{"compound": "Sc4Ti3O12", "space_group": "P1, #1", "method": "DFT (r2SCAN)", "maximum e33 over all directions [C/m2]": 2.77, "maximum longitudinal piezoelectric coefficient d33* [pC/N]": 15.5, "largest shear component of the piezoelectric strain tensor [pC/N]": 18.5, "magnitude of dh [pC/N]": 8.8, "maximum longitudinal piezoelectric voltage coefficient [mV m/N]": 51.0, "largest electromechanical coupling k_t² [%]": 10.7}
{"compound": "In2SeS", "space_group": "P212121", "method": "hybrid DFT (HSE06)", "calculated VBM–CBM gap [eV]": 1.87}
{"compound": "La4Pd5Pt2", "space_group": "P2/m, #10", "method": "DFT (r2SCAN)", "N(EF) with SOC [per eV per atom]": 0.51}
{"compound": "Al(100) (Fm-3m)/HfMo2(100) (Fd-3m)", "method": "r2SCAN+rVV10", "work of separation W_sep [J m⁻²]": 4.19, "shortest nearest-neighbour distance across the interface [Å]": 2.60, "V_CPD [eV]": 0.580}
{"compound": "amorphous H-C-B-N (27 at.% C, 20 at.% B and 18 at.% N, balance H, mass density 2.820 g cm⁻³)", "method": "r2SCAN+rVV10", "remark": "a learned potential made the glass; the glass is under strong stress", "Cahill minimum lattice thermal conductivity at 300 K [W/(m·K)]": 2.1, "Cahill–Pohl κ_min(T → ∞) [W/(m·K)]": 5.8, "speed of sound (longitudinal) [km/s]": 14.2, "transverse sound velocity vt [km/s]": 7.90}
{"compound": "Hf3MoN3", "space_group": "R3m, #160", "method": "PET-MAD-S 1.6 (machine-learned potential)", "remark": "without LO-TO splitting", "highest-frequency Γ mode without LO–TO splitting [cm^-1]": 539}
{"compound": "In2AlGaS6", "space_group": "P1, #1", "method": "PET-MAD-S 1.6 (machine-learned potential)", "remark": "without LO-TO splitting", "highest-frequency Γ mode without LO–TO splitting [cm^-1]": 489}
{"compound": "Ca4SnS5", "space_group": "I4, #79", "system": "holes", "method": "r2SCAN + spin-orbit coupling", "(S²σ/τ)_max at T = 300 K [×10¹⁰ W/(m K² s)]": 39, "(S²σ/τ)_max at T = 600 K [×10¹⁰ W/(m K² s)]": 57, "(S²σ/τ)_max at T = 900 K [×10¹⁰ W/(m K² s)]": 65}
{"compound": "Zn3In4", "space_group": "P6/mmm, #191", "method": "DFT (r2SCAN)", "nearest-neighbour Zn–Zn distance [Å]": 2.58, "nearest-neighbour In–In distance [Å]": 2.98, "closest Zn–In contact distance [Å]": 3.05}
{"compound": "CaTa2O6", "space_group": "Pm-3", "system": "electrons", "method": "HSE06 + spin-orbit coupling", "thermopower at 900 K for a doping level of 1e+18 cm⁻³ [μV K⁻¹]": -679, "thermopower at 900 K for a doping level of 1e+19 cm⁻³ [μV K⁻¹]": -482, "thermopower at 900 K for a doping level of 1e+20 cm⁻³ [μV K⁻¹]": -289, "thermopower at 900 K for a doping level of 1e+21 cm⁻³ [μV K⁻¹]": -128}
{"compound": "NaHgP", "space_group": "P63/mmc, #194", "method": "DFT (r2SCAN)", "atomic volume [Å³ per atom]": 23.0}
{"compound": "MgNiCuZn", "space_group": "F-43m, #216", "method": "DFT (LDA)", "N(E) within ~0.2 eV of EF [states/eV per atom]": 0.392, "average Fermi velocity [10⁵ m/s]": 8.241, "G_VRH [GPa]": 53.01, "polycrystalline Young's modulus (Hill) [GPa]": 141.1, "elastic constant C11 [GPa]": 162.1, "elastic constant C12 [GPa]": 127.6}
{"compound": "hexagonal InGaO3", "space_group": "P63/mmc", "observed": "InGaO3 (β-Ga2O3 type, C2/m): band gap 3.3 eV (approximate)", "method": "hybrid DFT (HSE06)", "calculated VBM–CBM gap [eV]": 3.31}
{"compound": "Sr3SeO6", "space_group": "R-3, #148", "method": "DFT (r2SCAN)", "ΔEf [eV/atom]": -2.29}
{"compound": "NpAmO5", "space_group": "C2/c, #15", "method": "DFT (r2SCAN)", "hole effective mass mh* at 10° from [001] [m0]": 1.2, "hole effective mass along the b axis [m0]": 1.4, "mh at 10° to the (100) plane normal [m0]": 4.3}
{"compound": "HfZr8", "space_group": "P6/mmm, #191", "method": "DFT (r2SCAN)", "volume-normalised absorption cross-section of a small spherical particle in water over 400–700 nm [μm²/μm³]": 11, "volume-normalised absorption cross-section of a small spherical particle in water over 700–1350 nm [μm²/μm³]": 4.5}